First-principles data

At the r2SCAN+rVV10 shifted to the HSE06 gap level, tetragonal Fr5AgO2Te (P4/mmm) shows a calculated E_onset − E_g of 1.05 eV, a direct absorption edge (α = 10 μm⁻¹) of 3.27 eV, a coefficient of direct absorption for 589 nm light of 0.016 per μm and an ideal PCE at 0.5 μm absorber thickness (direct transitions only) of 5.0 %.

According to r2SCAN+rVV10 shifted to the HSE06 gap, orthorhombic BaSrMgAsP (Cmc21) has a calculated E_onset − E_g of 0.39 eV, a direct absorption edge (α = 10 μm⁻¹) of 2.54 eV, a coefficient of direct absorption for 589 nm light of 1.6 per μm and an ideal PCE at 0.5 μm absorber thickness (direct transitions only) of 18.6 %.